{"formula": "K2ZnGe2O6", "sg": "C2221", "case": "at 300 K", "xc": "r2SCAN", "frequency below which heat is carried (50%) [cm-1]": 48, "frequency below which heat is carried (90%) [cm-1]": 279}
{"formula": "Cr4OF11", "sg": "C2", "case": "300 K", "xc": "r2SCAN+U", "frequency below which heat is carried (50%) [cm-1]": 80, "frequency below which heat is carried (90%) [cm-1]": 188}
{"formula": "SnMoO2", "sg": "P2/c", "case": "at 300 K", "xc": "r2SCAN+U+rVV10", "frequency below which heat is carried (50%) [cm-1]": 76, "frequency below which heat is carried (90%) [cm-1]": 221}
{"formula": "Na2GeTeO6", "sg": "P-31c", "case": "600 K", "xc": "r2SCAN", "frequency below which heat is carried (50%) [cm-1]": 80, "frequency below which heat is carried (90%) [cm-1]": 217}
{"formula": "CeVO4", "sg": "I41/amd", "case": "at 600 K", "xc": "r2SCAN+U", "frequency below which heat is carried (50%) [cm-1]": 63, "frequency below which heat is carried (90%) [cm-1]": 174}
{"formula": "Ba2IrTaO6", "sg": "Fm-3m", "case": "300 K", "xc": "r2SCAN", "frequency below which heat is carried (50%) [cm-1]": 85, "frequency below which heat is carried (90%) [cm-1]": 290}
{"formula": "CuNi2TeO6", "sg": "P1", "case": "at 600 K", "xc": "r2SCAN+U", "frequency below which heat is carried (50%) [cm-1]": 68, "frequency below which heat is carried (90%) [cm-1]": 150}
{"formula": "CoAs2", "sg": "P21/c", "case": "600 K", "xc": "r2SCAN", "frequency below which heat is carried (50%) [cm-1]": 93, "frequency below which heat is carried (90%) [cm-1]": 205}
{"formula": "ordered SrTe0.25Se0.75", "sg": "P2/c", "case": "600 K", "xc": "r2SCAN+rVV10", "frequency below which heat is carried (50%) [cm-1]": 51, "frequency below which heat is carried (90%) [cm-1]": 94}
{"formula": "ordered ZnSe0.75S0.25", "sg": "P-43m", "case": "300 K", "xc": "r2SCAN", "frequency below which heat is carried (50%) [cm-1]": 38, "frequency below which heat is carried (90%) [cm-1]": 89}
{"formula": "LaBi3S6", "sg": "P21/m", "case": "600 K", "xc": "r2SCAN+rVV10", "frequency below which heat is carried (50%) [cm-1]": 32, "frequency below which heat is carried (90%) [cm-1]": 109}
{"formula": "FrAuSiS3", "sg": "C2/m", "case": "300 K", "xc": "r2SCAN+rVV10", "frequency below which heat is carried (50%) [cm-1]": 25, "frequency below which heat is carried (90%) [cm-1]": 272}
{"formula": "NaAlH4", "sg": "I41/a", "case": "300 K", "xc": "r2SCAN", "frequency below which heat is carried (50%) [cm-1]": 96, "frequency below which heat is carried (90%) [cm-1]": 405}
{"formula": "K4HgP2", "sg": "R-3m", "case": "300 K", "xc": "r2SCAN+rVV10", "frequency below which heat is carried (50%) [cm-1]": 27, "frequency below which heat is carried (90%) [cm-1]": 97}
{"formula": "Y5Ru2O12", "sg": "C2/m", "case": "600 K", "xc": "r2SCAN", "frequency below which heat is carried (50%) [cm-1]": 70, "frequency below which heat is carried (90%) [cm-1]": 211}
{"formula": "La3ONSe2", "sg": "C2/m", "case": "at 600 K", "xc": "r2SCAN", "frequency below which heat is carried (50%) [cm-1]": 45, "frequency below which heat is carried (90%) [cm-1]": 153}
{"formula": "CdSiN2", "sg": "Pna21", "case": "300 K", "xc": "r2SCAN", "frequency below which heat is carried (50%) [cm-1]": 60, "frequency below which heat is carried (90%) [cm-1]": 106}
{"formula": "Hf5Te4", "sg": "I4/m", "case": "at 600 K", "xc": "r2SCAN", "frequency below which heat is carried (50%) [cm-1]": 40, "frequency below which heat is carried (90%) [cm-1]": 106}
{"formula": "CaMoO4", "sg": "I41/amd", "case": "300 K", "xc": "r2SCAN", "frequency below which heat is carried (50%) [cm-1]": 60, "frequency below which heat is carried (90%) [cm-1]": 223}
{"formula": "CuMnCr4Se8", "sg": "F-43m", "case": "at 600 K", "xc": "r2SCAN", "frequency below which heat is carried (50%) [cm-1]": 42, "frequency below which heat is carried (90%) [cm-1]": 91}
{"formula": "IrBr3", "sg": "C2/m", "case": "600 K", "xc": "r2SCAN+rVV10", "frequency below which heat is carried (50%) [cm-1]": 39, "frequency below which heat is carried (90%) [cm-1]": 90}
{"formula": "Ba3Sr2CaTe6", "sg": "C2/m", "case": "300 K", "xc": "r2SCAN+rVV10", "frequency below which heat is carried (50%) [cm-1]": 43, "frequency below which heat is carried (90%) [cm-1]": 85}
{"formula": "MgH2Se2O8", "sg": "P21/c", "case": "300 K", "xc": "r2SCAN", "frequency below which heat is carried (90%) [cm-1]": 193}
{"formula": "Eu2H3Br", "sg": "P-3m1", "case": "300 K", "xc": "r2SCAN", "frequency below which heat is carried (50%) [cm-1]": 61, "frequency below which heat is carried (90%) [cm-1]": 101}